Within DFT (r2SCAN), RePd5Sn in P4/mmm is found to have a volume of the unit cell (7 atoms) of 116.4 Å³.

Within DFT-LDA, KRbAuBr3Cl in Pm is found to have a cell volume V of 215.4 Å³ and a number of formula units Z of 1.

Within DFT (r2SCAN), KBr3 in P4/mmm is found to have a unit cell volume (4 atoms) of 154.8 Å³.

Within GFN1-xTB (tight binding), GaAl₂P₃ in P3m1 is found to have a unit cell volume of 130.6 Å³, a number of atoms in the cell of 6 and a volume per atom of 21.77 Å³.